DFT results

With r²SCAN, we obtain for ScZr (P-6m2, hexagonal) a mass per unit volume of 4.72 g/cm³, a decomposition energy (negative if stable) of 37 meV atom⁻¹, an E_coh per atom of 4.83 eV per atom and an electronic DOS g(E_F) of 1.26 per eV per atom. With r2SCAN+rVV10, we obtain for Tl2IrI2Br4 (C2/m) an energy above the convex hull of 47 meV atom⁻¹, an E_coh per atom of 2.88 eV per atom, a mass per unit volume of 6.94 g/cm³ and a ΔE_f with SOC of -0.493 eV per atom. Calculations on Sc4Bi3S (Cmmm, orthorhombic) with HSE06 yield a heat of formation of -1.06 eV per atom. With r²SCAN, we obtain for Ba2Pt12Ga7 (P-6, hexagonal) a volume of 17.5 Å³/atom. Calculations on Ba2Rh5Si4 (Fmmm, orthorhombic) with r²SCAN yield a shear modulus of 48.3 GPa, an E of 127 GPa, a Poisson's ratio of 0.32, a mass per unit volume of 7.22 g/cm³, a bulk modulus (K) of 113 GPa and an A^U of 1.1. With r²SCAN, we obtain for KYbW2O8 (C2/c, monoclinic) a size of the spin moment per ytterbium atom with spin-orbit interaction included of 0.88 μB and a spin contribution to the total magnetic moment with SOC of 0.91 μB per formula unit. Calculations on Ga2BP3 (P3m1, trigonal) with MS2 yield a volume of 17.6 Å³/atom. With r²SCAN, we obtain for Pb2MgGeS4 (Pmm2) a mass per unit volume of 5.837 g/cm³, an a of 3.917 Å, a length of lattice vector b of 5.740 Å and an average of the 6 shortest interatomic distances from the Ge site of 2.750 Å. Calculations on Cu2ZnSiS4 (010) [Pmn21] on InSe (0001) [P-6m2] with r2SCAN+rVV10 yield a work of interfacial separation of 0.257 J m⁻², a shortest distance across the interface of 3.45 Å and an interfacial dipole energy of -0.0199 eV. Calculations on MgNdCo2P2 (P-3m1, trigonal) with SevenNet-l3i5 (machine-learned potential) yield a lowest zone-center optical phonon frequency (negative if imaginary) of 94.75 cm^-1. With r2SCAN with HSE06 band edges, we obtain for an iron substitutional on zinc (FeZn) in double perovskite Sr2ZnWO6 (P21/c, monoclinic) (remark: further charges may be stable; The perfect crystal gains by a distortion that a defect or a carrier set off in another calculation, so it is probably unstable at 0 K, and these numbers are for the undistorted form) a trap level E_t − E_v (+3/+2) of 1.20 eV, a trap depth E_c − E_t (+3/+2) of 3.38 eV, a trap level E_t − E_v (+2/+1) of 1.37 eV, a trap depth E_c − E_t (+2/+1) of 3.22 eV, a trap level E_t − E_v (+1/0) of 3.12 eV and a trap depth E_c − E_t (+1/0) of 1.46 eV. Calculations on electrons in Ca2MgSb2 (Cmc21, orthorhombic) with r2SCAN + SOC (remark: The undoped crystal's own electrons and holes change the coefficient by 10 μV/K or more up to 10¹⁸ per cm³ at 900 K, and the second set's often at heavier doping and lower temperature too. Those values hang on the gap, and on giving electrons and holes the same relaxation time. r2SCAN usually makes a gap too narrow. HSE06 gives these bands a gap of 0.85 eV) yield a maximum power factor per unit relaxation time (PF/τ) at 300 K of 4.0 ×10¹⁰ W/(m K² s) and a maximum power factor per unit relaxation time (PF/τ) at 600 K of 11 ×10¹⁰ W/(m K² s). With BLYP, we obtain for Mn2NiMg3 (P4/mmm, tetragonal) (remark: doubtful: it includes the strain energy of another functional's geometry) a heat of formation of 0.07 eV per atom. With r²SCAN, we obtain for Ca3CuRhO6 (C2/c, monoclinic) (absolute temperature 300 K) a 50% thermal conductivity accumulation frequency of 70 cm^-1 and a 90% thermal conductivity accumulation frequency of 211 cm^-1. With r2SCAN + SOC, we obtain for holes in BaP2 (P21/c, monoclinic) (remark: The undoped crystal's own electrons and holes change the coefficient by 10 μV/K or more up to 10¹⁸ per cm³ at 600 K and up to 10¹⁹ at 900 K, and the second set's often at heavier doping and lower temperature too. Those values hang on the gap, and on giving electrons and holes the same relaxation time. r2SCAN usually makes a gap too narrow. HSE06 gives these bands a gap of 1.12 eV) an absolute Seebeck coefficient S(T = 900 K) at doping level N = 1e+19 cm⁻³ of 502 μV K⁻¹, an absolute Seebeck coefficient S(T = 900 K) at doping level N = 1e+20 cm⁻³ of 357 μV K⁻¹ and an absolute Seebeck coefficient S(T = 900 K) at doping level N = 1e+21 cm⁻³ of 174 μV K⁻¹. With r2SCAN+rVV10, we obtain for C9H8N2S (P43, tetragonal) an average Bader volume of C of 10.5 Å^3, an average Bader volume of H of 5.5 Å^3, an average Bader volume of N of 15.6 Å^3 and an average Bader volume of S of 25.0 Å^3. Calculations on NbIr3 (Pm-3m) (+1% uniaxial strain along [111]) with HSE06 yield a lowest zone-center optical phonon frequency (negative if imaginary) of 139.3 cm^-1. With r²SCAN, we obtain for NiSi2P3 (Imm2) a phonon cutoff energy of 64 meV. With r2SCAN+rVV10, we obtain for K2BaCdBiSb (Pmc21) a number of 5p electrons per antimony atom in filled states of 4.8 and a band center ε_5p − E_VBM of occupied Sb states of -1.24 eV. With r2SCAN+U+rVV10, we obtain for TlMnTiCl6 (Cc, monoclinic) a Curie temperature of 3.3 K, a mean-field ordering temperature of 12 K, a paramagnetic Curie temperature θ_p of 4.7 K and a magnon energy bandwidth of 7.7 meV. With r²SCAN, we obtain for α-Mg4B2S6O25 (absolute temperature 600 K) a κ_ph with boundary scattering for 100 nm grains of 1.9 W/m-K and a volumetric heat capacity at constant volume of 3.05 MJ/(m³ K). With r²SCAN, we obtain for Ti2V4Fe3C3 (C2/c, monoclinic) a mean net atomic charge of Ti from Bader analysis of 1.52 e, a mean net atomic charge of V from Bader analysis of 1.13 e, a mean net atomic charge of Fe from Bader analysis of -0.72 e and a mean net atomic charge of C from Bader analysis of -1.80 e. With r²SCAN, we obtain for LaZrTiIr2 (I-4m2, tetragonal) a 400–700 nm absorption cross section per volume of a sphere in water in the small-particle limit of 14 μm²/μm³ and a 700–1350 nm absorption cross section per volume of a sphere in water in the small-particle limit of 5.5 μm²/μm³. With r2SCAN+rVV10, we obtain for InSbS3 (P21/m) a net magnetization of 0.00 μB per atom. Calculations on Ba2YTaO6 (P4/mmm, tetragonal) with r²SCAN yield a volume of 15.3 Å³/atom. With a learned potential, harmonic, on a structure that the potential relaxed and DFT didn't, we obtain for GaVO4 (Pc, monoclinic) a MLIP-predicted lowest ω_opt(Γ) (< 0 if imaginary) of 62 cm^-1, a highest Γ-point phonon frequency without LO-TO splitting (machine-learning potential) of 1012 cm^-1, a MLIP-predicted frequency of the softest cell-doubling mode (negative for an unstable mode) of 11 cm^-1, a frequency of the most unstable phonon mode with a machine-learned interatomic potential (negative, or 0 if all modes are stable) of 0 cm^-1, a MLIP maximum phonon frequency of 1030 cm^-1 and a mean phonon frequency ⟨ω⟩ (MLIP) of 412 cm^-1. Calculations on K2Pt (Fm-3m, cubic) with r2SCAN + SOC yield a hole-band spin splitting of 0.00 meV, a spin-splitting parameter α of the valence band of 0.00 eV Å, a magnitude of the conduction-band spin splitting of 0.00 meV and a k-linear conduction-band spin-splitting coefficient of 0.00 eV Å. With r2SCAN+U, we obtain for Ba2LaCu2CoO7 (Pmmm, orthorhombic) an energy above the convex hull of 18 meV atom⁻¹ and a mass per unit volume of 6.52 g/cm³. Calculations on Al6P4SbAs (C222, orthorhombic) with PBEsol yield a lowest zone-center optical phonon frequency (negative if imaginary) of 86.27 cm^-1. Calculations on ZrVSe4 (C2/m, monoclinic) with r2SCAN+rVV10 yield an incompressibility of 35 GPa. Calculations on VNiGe (P-6m2, hexagonal) with r²SCAN yield an electronic density of states near the Fermi level (within about 0.4 eV) of 0.989 states/eV per atom. With r²SCAN, we obtain for LiAgF4 (C2/c) a heat of formation of -1.89 eV per atom.